Simulation summary

crystal	symmetry	case	functional	result
Bi4Cl3IS4	No. 156	-	PET-OMat-S+D3(BJ) (machine-learned potential)	shear modulus (Hill average) 10.56 GPa; Young's modulus (Hill average) 26.89 GPa; elastic constant C11 59.18 GPa; elastic constant C12 20.33 GPa; elastic constant C13 9.80 GPa; elastic constant C33 17.09 GPa
AgGa3Ge2La3	No. 189	-	DFT (r2SCAN)	mean Bader charge (La) 1.38 e; mean Bader charge (Ag) -0.71 e; mean Bader charge (Ga) -0.30 e; mean Bader charge (Ge) -1.27 e
zircon-type AsO4Y	No. 141	(310)-oriented surface	DFT (r2SCAN)	surface energy 0.88 J/m²
AlCoGa2Ir2Ti3	No. 38	-	DFT (r2SCAN)	volume 14.5 Å³ per atom
AgAlLi2	No. 216	-	DFT (r2SCAN)	root mean square Fermi speed 1.08 ×10⁶ m/s; coupling weighted logarithmic mean phonon energy 19 meV; coupling weighted root mean square phonon energy 27 meV; lambda times mean square phonon energy 270 meV²; phonon energy below which half of lambda lies 21 meV; highest phonon energy 51 meV
Yb3GaC	Pm-3m	-	DFT (r2SCAN)	magnetisation 0.24 T; spin polarisation at Fermi level -75 %
La2Rh2Sn	No. 15	-	DFT (r2SCAN)	mean Bader charge (La) 1.37 e; mean Bader charge (Rh) -1.16 e; mean Bader charge (Sn) -0.42 e
Cu2Ga2Sr	No. 139	-	DFT (r2SCAN)	states at the Fermi level 0.44 per eV per atom